DFT results

Task: estimate the r2SCAN result for Ga₃Mn₄Zn (Pmmm).
Answer: largest sphere-integrated spin magnetic moment 3.58 Bohr magnetons